* ZrNbGaC [P-6m2], P-6m2 order with 0% unlike pairs: PET-OMat-S (machine-learned potential) relative energy taking the P-6m2 atomic ordering with 33% unlike-species pairs as zero 9.074 meV atom⁻¹